DFT results

ZnSrPF (space group P4/nmm) was studied in hybrid DFT (HSE06), where its magnetic moment per atom equals 0.00 μB per atom.